DFT results

According to r2SCAN, In2GaAlN4 (P21) has a unit cell volume (16 atoms) of 208.6 Å³. According to r2SCAN+D3(BJ), Zr3Ti3Te4 (Amm2) has a unit cell volume of 472.5 Å³ and a number of atoms in the cell of 20. At the r2SCAN+rVV10 level, MnCoSe2 (P-4m2) (remark: doubtful: it relaxed to a cell whose proportions differ from the given one's by over 8%) shows a unit cell volume of 88.79 Å³ and a number of formula units Z of 1. According to PET-MAD-S 1.6 (machine-learned potential), BiPd (P63/mmc) has a unit cell volume of 90.53 Å³, a number of formula units Z of 2 and a volume per atom of 22.63 Å³. According to rev-vdW-DF2, HfSi2 (Fm-3m) has a unit cell volume (Z = 4) of 242.8 Å³. According to vdW-DF3-opt2, CsKH2 (R3m) has a unit cell volume (hexagonal axes) of 310.3 Å³, a number of formula units Z of 3 and a volume per atom of 25.86 Å³. At the r2SCAN+U level, CrUO6 (C2/c) shows a unit cell volume of 562.6 Å³ and a number of formula units Z of 4. According to r2SCAN, YGaBr6 (Fm-3m) has a unit cell volume (32 atoms) of 1198 Å³. At the r2SCAN+rVV10 level, Cs4CoSe2I2 (Immm) shows a unit cell volume (36 atoms) of 1504 Å³. At the r2SCAN level, NbW2 (P-3m1) shows a unit cell volume of 49.35 Å³ and a number of formula units Z of 1. At the SG4 level, Mo3Co3Al2 (R32) shows a unit cell volume (hexagonal axes, Z = 3) of 314.5 Å³. According to r2SCAN+rVV10, PbSiF6 (P2/c) has a unit cell volume (Z = 2) of 191.4 Å³ and a volume per atom of 11.96 Å³.